Simulation summary

Ba3Be4Si4B4O21 [P2_1, monoclinic]; DFT-r2SCAN; volume: 10.3 A^3/atom